DFT results

With r²SCAN with spin–orbit coupling, we obtain for orthorhombic AuAsS [No. 29] (remark: The undoped crystal's own electrons and holes change the coefficient by 10 μV/K or more up to 10¹⁸ per cm³ at 600 K and up to 10¹⁹ at 900 K, and the second set's often at heavier doping and lower temperature too. Those values hang on the gap, and on giving electrons and holes the same relaxation time. r2SCAN usually makes a gap too narrow. HSE06 gives these bands a gap of 0.84 eV) an undoped thermopower S at room temperature with relaxation time inversely proportional to the DOS of -590 μV K⁻¹, an undoped thermopower S at 600 K with relaxation time inversely proportional to the DOS of -300 μV K⁻¹ and an undoped thermopower S at 900 K with relaxation time inversely proportional to the DOS of -169 μV K⁻¹.